| crystal | symmetry | method | result |
|---|---|---|---|
| TaMn4Ru | #216 | r²SCAN | unscreened plasma energy of free electrons 2.05 eV; lowest plasmon 9.86 eV; sunlight absorbed by an opaque piece 39 %; daylight through a 10 nm film 13 %; mean interband ε2 from 800 to 2500 nm 46 |
| Bi2InSe4 | #166 | r2SCAN+rVV10 | unscreened plasma energy of free electrons 2.87 eV; lowest plasmon 16.24 eV; interband onset 0.49 eV; sunlight absorbed by an opaque piece 55 %; daylight through a 10 nm film 29 %; width of hyperbolic range 0.00 eV |
| Lu3Pt4 | #148 | r²SCAN | unscreened plasma energy of free electrons 3.23 eV; least unscreened plasma energy over polarisations 3.17 eV; lowest plasmon 13.76 eV; plasmonic quality −ε1/ε2 at 633 nm 0.12; sunlight absorbed by an opaque piece 40 %; daylight through a 10 nm film 25 % |
| Ta5Nb4Rh | #123 | r²SCAN | unscreened plasma energy of free electrons 6.01 eV; least unscreened plasma energy over polarisations 4.15 eV; lowest plasmon 21.65 eV; plasmonic quality −ε1/ε2 at 633 nm 0.59; sunlight absorbed by an opaque piece 32 %; daylight through a 10 nm film 27 % |
| Ti3Ni7 | C2/m | r²SCAN | unscreened plasma energy of free electrons 2.25 eV; least unscreened plasma energy over polarisations 1.13 eV; lowest plasmon 12.99 eV; sunlight absorbed by an opaque piece 40 %; daylight through a 10 nm film 11 %; width of hyperbolic range 0.00 eV |
| Hf2TaZn | P4/mmm | r²SCAN | unscreened plasma energy of free electrons 5.00 eV; least unscreened plasma energy over polarisations 2.72 eV; lowest plasmon 18.03 eV; sunlight absorbed by an opaque piece 43 %; daylight through a 10 nm film 23 %; width of hyperbolic range 0.00 eV |
| TbPo | #225 | r2SCAN+rVV10 | unscreened plasma energy of free electrons 5.54 eV; lowest plasmon 13.44 eV; plasmonic quality −ε1/ε2 at 633 nm 0.29; sunlight absorbed by an opaque piece 47 %; daylight through a 10 nm film 73 %; mean interband ε2 from 800 to 2500 nm 4.8 |
| Y2Ni3IrP4 | #115 | r²SCAN | unscreened plasma energy of free electrons 3.52 eV; least unscreened plasma energy over polarisations 3.02 eV; lowest plasmon 19.28 eV; sunlight absorbed by an opaque piece 46 %; daylight through a 10 nm film 24 %; width of hyperbolic range 0.00 eV |
| Y6CuTe5 | #12 | r2SCAN+rVV10 | unscreened plasma energy of free electrons 2.37 eV; least unscreened plasma energy over polarisations 2.24 eV; lowest plasmon 15.54 eV; sunlight absorbed by an opaque piece 63 %; daylight through a 10 nm film 58 %; width of hyperbolic range 0.00 eV |
| BaNi8As4 | #87 | r²SCAN | unscreened plasma energy of free electrons 2.86 eV; lowest plasmon 15.52 eV; plasmonic quality −ε1/ε2 at 633 nm 0.18; sunlight absorbed by an opaque piece 42 %; daylight through a 10 nm film 32 %; width of hyperbolic range 0.00 eV |
| CaAg3Te3 | R-3 | r2SCAN+rVV10 | unscreened plasma energy of free electrons 2.53 eV; least unscreened plasma energy over polarisations 2.46 eV; lowest plasmon 13.19 eV; sunlight absorbed by an opaque piece 71 %; daylight through a 10 nm film 91 %; width of hyperbolic range 0.00 eV |
| Cu3HfS4 | #38 | r²SCAN | unscreened plasma energy of free electrons 2.56 eV; least unscreened plasma energy over polarisations 2.35 eV; lowest plasmon 19.54 eV; sunlight absorbed by an opaque piece 68 %; daylight through a 10 nm film 50 %; width of hyperbolic range 0.00 eV |